- Ti4Ru3Al (P4/mmm): AM05 volume of the conventional unit cell (8 atoms) 115.5 Å³
- TaMo2CN2 (P3m1): GGA-PBEsol volume of the conventional unit cell (Z = 1) 61.60 Å³, volume per atom 10.27 Å³
- PbSnSeTe (P21/m): SOGGA11 volume of the conventional unit cell (8 atoms) 234.5 Å³, volume per atom 29.31 Å³
- Ti2MnBe2 (Fdd2): r²SCAN volume of the conventional unit cell (40 atoms) 517.2 Å³
- KLuBeS3 (Cmcm): r2SCAN+rVV10 volume of the conventional unit cell 529.9 Å³, number of formula units Z 4, volume per atom 22.08 Å³
- CsScH2P2O8 (P21/c): r²SCAN volume of the conventional unit cell 724.2 Å³, number of formula units Z 4, volume per atom 12.93 Å³
- Sr4Al5Ga (Amm2): HSE volume of the conventional unit cell 601.8 Å³, number of atoms in the cell 20
- bcc Ag: WC volume of the conventional unit cell (2 atoms) 34.02 Å³
- ZrIrSb (P-62m): GGA-PBEsol volume of the conventional unit cell 172.9 Å³, number of atoms in the cell 9
- AcCuNb2O7 (I-4m2): r²SCAN volume of the conventional unit cell 296.6 Å³, number of atoms in the cell 22, volume per atom 13.48 Å³
- BaPdP (P-6m2): r2SCAN+rVV10 volume of the conventional unit cell 72.28 Å³, number of formula units Z 1
- ordered W0.5Mo0.5O3 (Cmm2): GGA-PBEsol volume of the conventional unit cell (32 atoms) 444.4 Å³
- Cu2InAlSe4 (Aem2): PET-OMAD-S (machine-learned potential) volume of the conventional unit cell 726.5 Å³, number of formula units Z 4
- TaSi5C6 (P3m1): GFN1-xTB (tight binding) volume of the conventional unit cell (Z = 1) 140.5 Å³
- Cd2SnGeAs4 (I-42m): r²SCAN volume of the conventional unit cell 429.6 Å³, number of formula units Z 2
- VIrCo (P63/mmc): SevenNet-0 (machine-learned potential) volume of the conventional unit cell (6 atoms) 75.23 Å³, volume per atom 12.54 Å³
- SiGe (P3m1): GGA-PBE volume of the conventional unit cell (6 atoms) 132.5 Å³, volume per atom 22.09 Å³
- B2 VRu (Pm-3m): GGA-PBEsol volume of the conventional unit cell (2 atoms) 26.21 Å³
- Hg3Zn2S3Se2 (R3m): SevenNet-l3i5 (machine-learned potential) volume of the conventional unit cell (hexagonal axes) 770.0 Å³, number of formula units Z 3
- AgCdBeInTe4 (I-4): r²SCAN volume of the conventional unit cell (Z = 2) 496.0 Å³
- Y3LuW4N12 (C2): GGA-PBEsol volume of the conventional unit cell (Z = 2) 578.2 Å³
- CuIrS3 (Cmc21): r²SCAN volume of the conventional unit cell 323.0 Å³, number of formula units Z 4
- double perovskite Sr2ZnMoO6 (I4/m): r²SCAN volume of the conventional unit cell (20 atoms) 248.2 Å³, volume per atom 12.41 Å³
- LiPtF6 (R-3): GGA-PBEsol volume of the conventional unit cell (hexagonal axes) 293.6 Å³, number of atoms in the cell 24